Formula & Space group & Functional & Result \\
\hline
ZnHgSe2 & Cmmm & AM05 & cell volume 435.3 Å³; number of atoms in the cell 16; volume per atom 27.21 Å³ \\
Sn3BN5 & Pbam & r²SCAN & unit cell volume (Z = 4) 414.4 Å³ \\
lanthanum platinum sulfide LaPt3S4 & Pm-3n & LDA & cell volume V (16 atoms) 289.4 Å³; volume per atom 18.09 Å³ \\
cubic perovskite CsCaF3 & Pm-3m & LDA & unit cell volume 86.91 Å³; number of formula units Z 1 \\
intermetallic W2PtNi & Pmm2 & HSE06 & conventional cell volume (Z = 1) 56.66 Å³ \\
intermetallic BaSrPd4Sn4 & P-1 & BEEF-vdW & volume of the conventional unit cell 257.8 Å³; number of formula units Z 1 \\
PbCd2SeTe2 & Cm & r²SCAN & cell volume (Z = 4) 803.5 Å³ \\
intermetallic Mo2Ir3Pt3 & Pm & LDA & volume of the unit cell 114.7 Å³; number of formula units Z 1 \\
indium tungsten oxide In6WO12 & R-3 & r2SCANh & unit-cell volume (hexagonal axes, 57 atoms) 695.4 Å³ \\
hexagonal vanadium disilicide & - & vdW-DF-cx & unit cell volume 113.3 Å³; number of formula units Z 3; volume per atom 12.59 Å³ \\
CrB-type NbB & Cmcm & vdW-DF3-opt2 & unit-cell volume 90.80 Å³; number of atoms in the cell 8 \\
intermetallic SrYMg4Ir2 & Amm2 & GGA-PBEsol & unit-cell volume 352.0 Å³; number of formula units Z 2 \\
CuInSn & F-43m & LDA & unit cell volume (12 atoms) 242.0 Å³; volume per atom 20.17 Å³ \\
lithium magnesium nitride Li4MgN2 & R-3m & r²SCAN & unit cell volume (hexagonal axes) 226.0 Å³; number of formula units Z 3 \\
digallium triselenide & C2221 & HSE06 & conventional cell volume 501.8 Å³; number of formula units Z 4; volume per atom 25.09 Å³ \\
hafnium palladium nitride Hf2PdN & P63/mmc & mBEEF & unit cell volume (8 atoms) 118.2 Å³ \\
AlB3N2As2 & Pmm2 & PET-MAD-S 1.6+D3(BJ) (machine-learned potential) & cell volume (Z = 1) 115.0 Å³ \\
antiperovskite Li3SeH & - & WC & volume of the unit cell 61.19 Å³; number of formula units Z 1; volume per atom 12.24 Å³ \\
RaAl2S4 & I422 & r²SCAN & unit-cell volume (14 atoms) 378.1 Å³; volume per atom 27.01 Å³ \\
chromium vanadium oxide CrVO5 & Cm & r²SCAN & unit cell volume 181.2 Å³; number of atoms in the cell 14; volume per atom 12.94 Å³ \\
intermetallic Au2CuBi & Fm-3m & WC & volume of the unit cell 300.1 Å³; number of formula units Z 4 \\
GeSSe & P3m1 & PBE+D3 & conventional cell volume (Z = 1) 65.13 Å³ \\
intermetallic MgZrPd2 & P63/mmc & HSE06 & conventional cell volume 142.7 Å³; number of atoms in the cell 8 \\
scandium manganese vanadium oxide Sc2MnVO6 & R3 & MACE-MPA-0 (machine-learned potential) & conventional cell volume (hexagonal axes) 351.7 Å³; number of atoms in the cell 30; volume per atom 11.72 Å³ \\